First-principles data

compound & symmetry & method & unit cell volume [Å³] & number of formula units Z \\
\hline
Ta$_{3}$Pd$_{2}$Zn & P4mm, tetragonal & PBEsol & 94.56 & 1 \\
3C-SiC & F-43m & LDA & 81.98 & 4 \\